{"formula": "Co6 Ge6 Hf1", "sg": "P6/mmm", "xc": "DFT (r2SCAN)", "bulk modulus B [GPa]": 191}
{"formula": "Al5 Ca2 Zn12", "sg": "R-3m", "xc": "DFT (r2SCAN)", "bulk modulus B [GPa]": 77}
{"formula": "AgSbTe", "sg": "Pnma", "xc": "r²SCAN+rVV10", "bulk modulus B [GPa]": 42}
{"formula": "Mg2Pd3Ag", "sg": "P4/mmm", "xc": "DFT (r2SCAN)", "bulk modulus B [GPa]": 115}
{"formula": "N4 Ni1 Ti6", "sg": "Cmcm", "xc": "DFT (r2SCAN)", "bulk modulus B [GPa]": 237}
{"formula": "Cl1 In1 S1", "sg": "P2_1/c", "xc": "r²SCAN+rVV10", "bulk modulus B [GPa]": 27}
{"formula": "Au1 Ca3 Pd2", "sg": "Cmmm", "xc": "DFT (r2SCAN)", "bulk modulus B [GPa]": 60}
{"formula": "Al1 Ga2 Zn6", "sg": "P-1", "xc": "DFT (r2SCAN)", "bulk modulus B [GPa]": 79}
{"formula": "LiZnPSe4", "sg": "I-4", "xc": "r²SCAN+rVV10", "bulk modulus B [GPa]": 30}
{"formula": "As1 Sc2 Se1", "sg": "Imma", "xc": "DFT (r2SCAN)", "bulk modulus B [GPa]": 89}
{"formula": "Ge4 Sc1 Ti1 Zr4", "sg": "P4/m", "xc": "SevenNet-l3i5 (machine-learned potential)", "bulk modulus B [GPa]": 123}
{"formula": "Ge1 Ni2 Si1 Zr2", "sg": "P4mm", "xc": "MACE-MPA-0 (machine-learned potential)", "bulk modulus B [GPa]": 154}
{"formula": "O4 Sn1 V1", "sg": "I4_1md", "xc": "DFT (r2SCAN)", "bulk modulus B [GPa]": 206}
{"formula": "As1 Ca1 Li1", "sg": "Pnma", "xc": "DFT (r2SCAN)", "bulk modulus B [GPa]": 46}
{"formula": "Ag1 Al1 S1 Se1", "sg": "P3m1", "xc": "DFT (PBEsol)", "bulk modulus B [GPa]": 79}
{"formula": "La1 Rh9 Y2", "sg": "R-3m", "xc": "DFT (r2SCAN)", "bulk modulus B [GPa]": 174}
{"formula": "La2NiSb4", "sg": "P-4m2", "xc": "r²SCAN+rVV10", "bulk modulus B [GPa]": 71}
{"formula": "Ca4 Cd1 Sr1 Te6", "sg": "C2/m", "xc": "DFT (PBEsol)", "bulk modulus B [GPa]": 41}
{"formula": "Ir1 O6 Y3", "sg": "R-3", "xc": "DFT (r2SCAN)", "bulk modulus B [GPa]": 104}
{"formula": "CaPdPtIn5", "sg": "Imm2", "xc": "DFT (r2SCAN)", "bulk modulus B [GPa]": 72}
{"formula": "Fe1 H8 Mg2 Na2", "sg": "Pbam", "xc": "DFT (r2SCAN)", "bulk modulus B [GPa]": 45}
{"formula": "Y2TeS", "sg": "R3m", "xc": "r²SCAN+rVV10", "bulk modulus B [GPa]": 82}
{"formula": "P1 V1 Zr1", "sg": "P4/nmm", "xc": "DFT (r2SCAN)", "bulk modulus B [GPa]": 183}
{"formula": "MoAlB4", "sg": "Immm", "xc": "DFT (r2SCAN)", "bulk modulus B [GPa]": 255}
{"formula": "Au1 P1 Zr2", "sg": "R-3m", "xc": "DFT (r2SCAN)", "bulk modulus B [GPa]": 130}
{"formula": "Rb7NaSi8", "sg": "Pa-3", "xc": "DFT (r2SCAN)", "bulk modulus B [GPa]": 16}
{"formula": "Bi5 Na1 Nb4 O18", "sg": "Cm", "xc": "r²SCAN+rVV10", "bulk modulus B [GPa]": 77}
{"formula": "Cu1 La1 Si2 Zn1", "sg": "I-4m2", "xc": "DFT (r2SCAN)", "bulk modulus B [GPa]": 101}
{"formula": "Ag1 In2 Nb1", "sg": "P4/mmm", "xc": "MACE-MPA-0 (machine-learned potential)", "bulk modulus B [GPa]": 98}
{"formula": "CaAl2Se4", "sg": "Cccm", "xc": "r²SCAN+rVV10", "bulk modulus B [GPa]": 40}
{"formula": "CaCu4Ge2", "sg": "R-3m", "xc": "DFT (r2SCAN)", "bulk modulus B [GPa]": 89}
{"formula": "Ba2 Sn1 Zn1", "sg": "Fm-3m", "xc": "DFT (r2SCAN)", "bulk modulus B [GPa]": 27}